DFT results

According to PET-OMAD-S (machine-learned potential), hexagonal intermetallic Cu3Ag3Al2 (P-62m) has a Voigt–Reuss–Hill shear modulus of 51.61 GPa, a VRH Young's modulus of 134.9 GPa, a C11 of 186.7 GPa, a C12 of 83.93 GPa, a C13 of 78.23 GPa and a C33 of 197.3 GPa. According to r2SCAN+rVV10, tetragonal AgHg2GaSe4 (silver mercury gallium selenide) (I-42m) has a density of states at the Fermi level with spin-orbit coupling of 0.00 per eV per atom. According to r2SCAN+U, trigonal GeNiO6Te (P-31c) has a B/G ratio of 1.94, a speed of sound (longitudinal) of 6.61 km s⁻¹, a transverse sound velocity of 3.65 km s⁻¹, a vm of 4.07 km s⁻¹, a characteristic Debye temperature Θ of 552 K and a κ_min of 1.6 W m⁻¹ K⁻¹. According to DFT (r2SCAN), NaDyO2 (I41/amd) has an electron DOS effective mass of 0.42 m0, a conduction band effective density of states Nc at 300 K of 6.9e+18 cm⁻³, an energy offset of the second conduction band from the first of 0.04 eV, a mh* of 0.98 m0, an effective hole mass for density of states calculations of 8.4 m0 and an effective valence band density of states (300 K) of 6.2e+20 cm⁻³. At the DFT (r2SCAN) level, orthorhombic C2Cs2MoO4S5 (Pna2_1) shows a formation energy per atom of -1.12 eV/atom. According to r2SCAN+rVV10, the (100) surface of Au2TiTe3 (C2/m) (ending in Au over Te) has a specific surface energy of 0.33 J/m². According to r2SCAN+rVV10, cubic LaMg(110) covered by monoclinic Hf2Te(001) has a work of separation per unit area of 1.48 J/m², a minimum distance across the interface d_min of 2.92 angstrom and a contact potential difference of 0.209 eV. At the DFT (PBEsol) level, tetragonal BaK2Se4Si (I-42m) shows a mean atomic volume of 32.5 A^3/atom. According to DFT (r2SCAN), orthorhombic intermetallic Cs3AgPb4 (Pmmn) has a silver electric field gradient (Vzz) of -15.8 ×10²¹ V/m² and an EFG asymmetry (Ag) of 0.08. At the r2SCAN+rVV10 shifted to the HSE06 gap level, monoclinic Ba2Sr2Sb3 (barium strontium antimonide) (C2/m) shows a calculated absorption onset energy minus bandgap of 0.14 eV, a lowest photon energy with direct absorption coefficient α_dir ≥ 10 μm⁻¹ of 1.83 eV, an α at 589 nm (direct transitions only) of 17 per μm and a theoretical maximum power conversion efficiency of a 0.5 μm thick solar cell from direct absorption of 27.9 %. According to r2SCAN+rVV10, monoclinic O9Se2V2 (P2_1/c) has an E_hull of 0.0 meV atom⁻¹, a cohesive energy of 4.86 eV/atom and a theoretical density of 3.98 g/cm3. At the DFT (r2SCAN) level, Ag3Zn4 (I4/mmm) shows a position of the reflectivity dip of 420 nm and a dip reflectivity R_dip of 68 %. According to r2SCAN+rVV10, Ba2GaGeAs (Pmmn) has a ⟨q_Bader⟩(Ba) of 1.29 e, a ⟨q_Bader⟩(Ga) of 0.01 e, a ⟨q_Bader⟩(Ge) of -1.10 e and a ⟨q_Bader⟩(As) of -1.49 e. According to DFT (r2SCAN), monoclinic Ge5Te6 (C2/c) has a theoretical density of 5.43 g/cm3, an energy relative to competing phases of 57 meV atom⁻¹ and a cohesive energy of 3.01 eV/atom. At the PBEsol+DMFT level, a substitutional aluminum impurity at the manganese site in orthorhombic Ca3Mn2O7 (calcium manganese oxide) (Cmc2_1) (25% Al) (remark: not the ground state) shows a max. long-lived d moment (PM state) of 2.895 μ_B and a largest instantaneous d-shell magnetic moment of 3.116 μ_B. At the HSE06 + SOC level, electrons in wurtzite MgTe (P63mc) shows a thermopower S with 1e+18 carriers/cm³ at 300 K of -278 μV/K, a thermopower S with 1e+19 carriers/cm³ at 300 K of -110 μV/K and a thermopower S with 1e+20 carriers/cm³ at 300 K of -35 μV/K.